Compound; Symmetry; System; Method; Remark; Result; experiment
PbBiO2I; Cmcm; -; HSE06; -; "theoretical minimum vertical gap between the valence and conduction bands 3.39 eV; theoretical Eg^SOC 2.51 eV; theoretical density 8.36 g/cc; energy above the convex hull of competing phases -36 meV per atom"; PbBiO2I (I4/mmm): band gap 1.9 eV
Tl2U3HfO12; R-3m; -; r2SCAN; -; "6s orbital population per Tl atom (occupied states) 1.9; DOS-weighted average of E − E_VBM over occupied Tl 6s states -3.01 eV; 6p orbital population per Tl atom (occupied states) 0.3; DOS-weighted average of E − E_VBM over occupied Tl 6p states -2.28 eV; 6d orbital population per U atom (occupied states) 1.7; DOS-weighted average of E − E_VBM over occupied U 6d states -3.23 eV"; -
Ta10SiGe; C2/m; -; HSE12s; -; V/N 17.4 Å³ per atom; -
tetragonal La₂Rh₄Ge₃Bi; P4̄m2; -; r2SCAN; -; "C_abs/V of a small sphere in water (400–700 nm) 19 μm²/μm³; C_abs/V of a small sphere in water (700–1350 nm) 5.6 μm²/μm³"; -
CrMoSiO6; P42nm; -; r2SCAN+U; -; "phonon free energy Fph(50 K) 87 meV per atom; phonon free energy Fph(100 K) 86 meV per atom; phonon free energy Fph(200 K) 82 meV per atom; phonon free energy Fph(298 K) 72 meV per atom; phonon free energy Fph(600 K) 10 meV per atom; phonon free energy Fph(1000 K) -125 meV per atom"; -
SrTb2O4; Pnma; -; r2SCAN; 4f levels left out; "dE_g/dP -7.8 meV/GPa; theoretical volume deformation potential of the band gap aV 0.87 eV; theoretical derivative of the smallest direct gap with respect to ln V 0.87 eV; hydrostatic bulk modulus 112 GPa"; -
rhombohedral Ba₃Al(BO₃)₃; R3̄; boron vacancy (V_B); HSE06; -; "(2+/1+) double donor level above the valence band 0.46 eV; (2+/1+) double donor level below the conduction band 5.88 eV; (1+/1-) transition level above the valence band 1.89 eV; (1+/1-) transition level below the conduction band 4.45 eV; (1-/3-) transition level above the valence band 3.14 eV; (1-/3-) transition level below the conduction band 3.20 eV"; -
trigonal Ba₆IrAg; P3̄1c; -; r2SCAN; -; interstitial electron count per f.u. 0.03; -
rhombohedral Au₃SbS₃; R3c; arsenic incorporated on the sulfur sublattice (As_S); r2SCAN with HSE06 band edges; -; "(1+/0) donor level above the valence band 0.49 eV; (1+/0) donor level below the conduction band 1.51 eV; (0/1-) acceptor level above the valence band 0.96 eV; (0/1-) acceptor level below the conduction band 1.05 eV"; -
monoclinic Cs₂NaTl₃I₆; C2/m; -; r2SCAN+rVV10; -; "energy above hull (E_hull) 53 meV per atom; cohesive energy (E_coh) 2.69 eV per atom; theoretical density 5.11 g/cc; formation enthalpy with spin-orbit coupling -1.106 eV per atom"; -
karrooite (magnesium dititanate); -; lithium incorporated on the magnesium sublattice (Li_Mg), defect formation energy minimized over growth conditions; r2SCAN with HSE06 band edges; further charges may be stable; "formation energy E_f of the defect with charge 0 for a Fermi level at the top of the valence band 1.92 eV; formation energy E_f of the defect with charge -1 for a Fermi level at the top of the valence band 2.88 eV"; -
rhombohedral In₃GaAl₃P₇; R3m; under biaxial strain of +2% in the (0001) plane; SCAN; -; directional harmonic mean hole mass ⟨1/mh*⟩⁻¹ 0.294 m0; -
hexagonal Sc₃Ru₂PdSn₃; P6̄2m; -; r2SCAN; -; "L* (CIELAB colour) 74; colour parameter a* 1; CIE b* -4; C* 5"; -
orthorhombic CrGaSe₃; Cmc2₁; two-dimensional (2D) nanosheet, number of layers: 2; r2SCAN+rVV10; -; cleaving energy 0.31 J m-2; -
monoclinic Sc₆SiTe₃Se₂; C2/m; -; r2SCAN; -; "3d orbital population per Sc atom (occupied states) 1.9; barycentre of the filled part of the Sc 3d band referenced to the Fermi energy -2.77 eV; 3p orbital population per Si atom (occupied states) 3.4; barycentre of the filled part of the Si 3p band referenced to the Fermi energy -2.45 eV; 5s orbital population per Te atom (occupied states) 1.7; barycentre of the filled part of the Te 5s band referenced to the Fermi energy -12.45 eV"; -
Mn2FeAs; F-43m; -; r2SCAN; -; "normalized volume derivative of the magnetic moment, (V/M)(dM/dV) 1.09; hydrostatic bulk modulus 92.6 GPa"; -
tetragonal GdMoO₄; I4₁/amd; (110) slab, terminated by 2 O, with GdMo beneath; r2SCAN+U; -; theoretical electronic band gap of the surface 0.89 eV; -
orthorhombic Mg₃Ti₂O₇; Cmc2₁; -; r2SCAN; -; "stiffness coefficient c44 60.4 GPa; stiffness coefficient c55 82.9 GPa; stiffness coefficient c66 107 GPa"; -
rhombohedral FrNdSe₂; R3̄m; -; r2SCAN+rVV10; -; "hole eff. mass (ab plane) 0.62 m0; hole effective mass along the c axis 3.9 m0"; -
triclinic PdVF₆; P1̄; -; r2SCAN+U; -; "valence-band hole effective mass at an angle of 14° to c 3.4 m0; hole mass mh at 13° off the b-axis 6.4 m0; mh* (⊥ bc plane) 46 m0"; -
orthorhombic Mg₃STe₂; Imm2; -; r2SCAN+rVV10; -; electron effective mass 0.23 m0; -
BaScBi; I4/mmm; -; r2SCAN+rVV10; -; "ε2 at 3 eV excluding the intraband (Drude) term 11; ε2 at 5 eV excluding the intraband (Drude) term 8.7"; -
rutile germanium(IV) oxide; -; nitrogen incorporated on the oxygen sublattice (N_O); HSE06; the host may rearrange around N_O(+4); "(4+/0) transition level above the valence band 0.39 eV; (4+/0) transition level below the conduction band 3.35 eV"; -
Bi2SeS2; Immm; (011) surface, ending in S over Bi, from the bulk band edges; HSE06; -; surface electron affinity 4.38 eV; -